First-principles data

Compound, Space group, Method, Remark, Result
Ca3SiO, No. 74, HSE06 + spin-orbit coupling, -, thermopower of the undoped material at room temperature assuming DOS-proportional scattering -152 uV/K; thermopower of the undoped material at 600 K assuming DOS-proportional scattering -93 uV/K; thermopower of the undoped material at 900 K assuming DOS-proportional scattering -58 uV/K
a-SiCN0.381 (density 2.716 g/cm³), -, r2SCAN+rVV10, a learned potential made the glass, p -6.5 GPa